r²SCAN gives Pd6Au5Ge (space group Immm) an unscreened Drude plasma frequency ħω_p of 5.01 eV, a lowest principal unscreened plasma frequency of 4.82 eV, a −ε_1/ε_2 at 633 nm of 0.48, a solar absorptance α_s (opaque) of 36 %, a fraction of daylight transmitted by a 10-nm-thick film of 28 % and a hyperbolic window width of 0.00 eV.
r²SCAN gives ordered Zr0.5Ti0.5Co (space group Fm-3m, no. 225) (-1.6% biaxial strain in the (111) plane) a net spin moment of 0.5 μB per atom.
HSE gives Co2 Cu3 Pt2 (space group C2/m, no. 12) (remark: doubtful: it includes the strain energy of another functional's geometry) a ΔE_f of -0.1 eV per atom.
r²SCAN predicts that KCd(NO2)3 (space group R3) (remark: signs depend on the cell's orientation) has a lattice contribution to the linear electro-optic coefficient r33 of -1.57 pm/V, a lattice contribution to the linear electro-optic coefficient r13 of 0.73 pm/V, a lattice contribution to the linear electro-optic coefficient r51 of -0.21 pm/V, a lattice contribution to the linear electro-optic coefficient r41 of -1.37 pm/V, a lattice contribution to the linear electro-optic coefficient r22 of -0.77 pm/V and a lattice contribution to the linear electro-optic coefficient r11 of -0.18 pm/V.
r²SCAN predicts that La1 O6 Pd1 Sb1 (space group P-31c, no. 163) has an avg. Bader vol. (La) of 19.3 Å^3, an avg. Bader vol. (Pd) of 10.9 Å^3, an avg. Bader vol. (Sb) of 9.0 Å^3 and an avg. Bader vol. (O) of 14.2 Å^3.
HSE predicts that dysprosium replacing tin in AlSnSbO6 (space group P-31c) (remark: further charges may be stable; 4f levels left out) has a (0/-) acceptor level above the valence band of 0.72 eV and a (0/-) acceptor level below the conduction band of 2.84 eV.
r²SCAN predicts that kotulskite (PdTe) (+1.2% uniaxial strain along [1-100]) (remark: without LO-TO splitting) has a highest phonon wavenumber at q = 0 (without LO–TO splitting) of 168 cm-1.
r²SCAN+rVV10 predicts that La2 Sn1 Te1 (space group R-3m, no. 166) has a first-neighbor distance r(La–Sn) of 3.22 angstrom and a first-neighbor distance r(La–Te) of 3.32 angstrom.
r²SCAN with hybrid band edges gives a-B2Si2O7 on top of GaN (remark: a learned potential made the glass) a valence band discontinuity ΔE_v (positive if higher in the semiconductor) of 3.14 eV.
HSE gives Nb1 P2 S8(111) surface (space group Cmce, no. 64) (S termination above 2 S, from the bulk band edges) a VBM depth below vacuum of 6.1 eV.
r²SCAN gives Y2Cu2Ga (space group C2/c) a colour parameter L* of 82, a CIELAB a* of -1, a b* value of 17 and a colour coordinate C* (CIELAB) of 17.
r²SCAN+rVV10 predicts that NbSi2(10-10) [P6222]/Ta(110) [Im-3m] has a work of separation per unit area of 5.08 J/m², a shortest film–substrate distance of 2.49 angstrom and a contact potential difference Φ(film) − Φ(substrate) of -0.19 eV.
r²SCAN gives Ba2 Si1 (space group Fm-3m, no. 225) a first-neighbor distance r(Ba–Si) of 3.46 angstrom.
HSE gives Ca1 Fe5 O7 (space group P21/m, no. 11) a max. abs. magnetic moment per Fe atom (within atomic spheres) of 4.01 Bohr magnetons and a max. abs. magnetic moment per O atom (within atomic spheres) of 0.16 Bohr magnetons.
r²SCAN+rVV10 predicts that Cl2 K2 O1 Rb2 (space group I4/mmm, no. 139) has a main component V_zz of the EFG tensor at Rb of -10.5 ×10²¹ V/m², a η_Q(Rb) of 0.00, a magnitude of the Rb quadrupole coupling constant of 33.8 MHz, a max. NQR freq. (Rb) of 16.9 MHz, a main component V_zz of the EFG tensor at K of -10.0 ×10²¹ V/m² and a η_Q(K) of 0.11.
r²SCAN predicts that Sb_S (site 1 of 3) in alpha′-Ga2S3 (space group Cc, no. 9) (1 in 24) has a total spin magnetic moment of the cell of 1 Bohr magnetons and a maximum spin magnetic moment on a single atom of 0.318 Bohr magnetons.
PET-OMat-S (machine-learned potential) predicts that Ag1 Al2 Co4 Cu1 (space group Cmmm, no. 65) (+4.5% biaxial strain in the (001) plane) has a strain energy of 30.52 meV atom⁻¹ and an average in-plane stress (tensile positive) of 8.581 GPa.
r²SCAN+rVV10 gives C19H16O3 (space group P-1, no. 2) an energy offset between the first and second valence bands of 0.08 eV.
evGW0@r²SCAN gives Rb4Sr4AsPBi2 (space group I4mm) a calculated minimum direct energy gap of 1.735 eV.
r²SCAN predicts that C17H17BrClNO3 (space group P-1, no. 2) has a band gap E_g neglecting spin-orbit coupling (r2SCAN) of 2.96 eV.
r²SCAN predicts that CoRhSi (space group Cmcm) has a Bader partial charge averaged over Co sites of 0.05 e, a Bader partial charge averaged over Rh sites of -0.62 e and a Bader partial charge averaged over Si sites of 0.57 e.
r²SCAN gives Au1 Hf2 Zn6 (space group P-3m1, no. 164) a DOS at E_F with SOC of 0.55 per eV per atom.
AM05 gives AuZrP2 (space group P4/nmm) a density of states N(E) averaged over approximately E_F ± 0.2 eV of 0.375 states/eV per atom.
r²SCAN gives hexagonal InGaO3 a B_0 of 198 GPa.
r²SCAN predicts that ordered Hf2In2.5Al0.5 (space group P4/m, no. 83) has a plasma energy ħω_p of 3.70 eV, an rms Fermi velocity ⟨v_F²⟩^(1/2) of 4.90 ×10⁵ m/s, a resistivity–mean free path product (ρλ) of 18.9 ×10⁻¹⁶ Ω m², a lowest free-carrier plasma energy of 3.08 eV, a Drude plasma energy (maximum over directions) of 3.97 eV and a figure of merit ρλ along the optimal transport axis of 17.7 ×10⁻¹⁶ Ω m².
r²SCAN gives As4 Ba3 Ca1 P4 (space group Cm, no. 8) (remark: doubtful: it relaxed to a cell whose proportions differ from the given one's by over 8%) a v_L (polycrystal) of 4.073 km/s, a shear sound speed (polycrystalline) of 2.242 km/s and a Debye temperature derived from elastic moduli of 249.6 K.
SevenNet-0 (machine-learned potential) predicts that BaMn4O7 (space group P63/m) (remark: not the ground state) has an elastic tensor component C44 of 27.81 GPa, a Poisson's ratio (Hill) of 0.355, a v_L (polycrystal) of 5.252 km/s, a shear sound speed (polycrystalline) of 2.487 km/s and a Debye temperature derived from elastic moduli of 345.8 K.
r²SCAN gives Cu1 La2 Pd1 (space group Amm2, no. 38) a number of electrons in occupied 5d states per La atom of 2.2, a La 5d-band center vs. E_F (occupied states) of -1.88 eV, a number of electrons in occupied 4f states per La atom of 0.1, a La 4f-band center vs. E_F (occupied states) of -1.92 eV, a number of electrons in occupied 4d states per Pd atom of 9.2 and a Pd 4d-band center vs. E_F (occupied states) of -3.40 eV.
r²SCAN gives La2RhPt3Ga4 (space group P-4m2) a number of electrons in occupied 5d states per Pt atom of 8.9, a Pt 5d-band center vs. E_F (occupied states) of -3.70 eV, a number of electrons in occupied 4s states per Ga atom of 1.2, a Ga 4s-band center vs. E_F (occupied states) of -6.82 eV, a number of electrons in occupied 4p states per Ga atom of 2.1 and a Ga 4p-band center vs. E_F (occupied states) of -3.21 eV.
r²SCAN predicts that Ti (space group R-3m) (+1.6% uniaxial strain along [1-100], other dimensions held) has a density of states N(E) averaged over approximately E_F ± 0.2 eV of 1.114 states/eV per atom, a ⟨v_F⟩ of 2.925 10⁵ m/s, a strain energy of 1.788 meV atom⁻¹ and a uniaxial stress σ (positive in tension) of 2.872 GPa.
r²SCAN+rVV10 predicts that K5Br4F (space group I4/mmm) has a distance to the convex hull of 71 meV atom⁻¹, a cohesive energy E_c of 3.25 eV per atom and a ρ of 2.75 g cm⁻³.
r²SCAN+U predicts that Fe2 Mg3 O7 (space group Cmc21, no. 36) has a shear modulus of 78.5 GPa, a Young's modulus (Y) of 202 GPa, a Poisson's ratio of 0.29, a ρ of 4.21 g cm⁻³, an incompressibility K of 160 GPa and an elastic anisotropy (universal index) of 0.12.